## CaFeScO4 in Pnma, orthorhombic
r²SCAN+U results
formation energy: -2.97 eV atom⁻¹

## RhCd4 in Im-3m, cubic, double counting: fixed, kelvin: 600
PBEsol+DMFT at 600 K with a fixed double counting, paramagnetic results
charge gap of the paramagnetic DMFT solution: 0.0 eV
m*/m_band (DMFT): 1.03
γ per formula unit (DMFT): 5.5 mJ/(mol K²)
largest long-lived local moment along one axis in paramagnetic DMFT: 0.00 μ_B
largest instantaneous local magnetic moment along one axis from DMFT: 0.95 μ_B

## ordered Cd0.75Zn0.25S in I-42m, tetragonal
r²SCAN results
modulus of rigidity: 21 GPa
E: 56 GPa

## Sr2La2CuMnO8 in C2/m
HSE06 results
size of the largest magnetic moment inside any manganese atomic sphere: 2.65 μ_B
size of the largest magnetic moment inside any copper atomic sphere: 0.68 μ_B

## MgAgZn in Imma
r²SCAN results
wavelength at the reflectance minimum: 450 nm
reflectance at the dip minimum: 67 %

## CaNi2Zn3 in P6/mmm, hexagonal
r²SCAN results
(ρλ)_max (worst transport axis): 14.2 ×10⁻¹⁶ Ω m²

## HPbSeCl in C2/m, monoclinic
SCAN results
remark: doubtful: it includes the strain energy of another functional's geometry
formation energy: -0.61 eV atom⁻¹

## 2H-gallium monophosphide, V_P defect, in the growth that favours it most
r²SCAN with HSE06 band edges results
remark: further charges may be stable
formation energy for EF in the middle of the band gap: 2.85 eV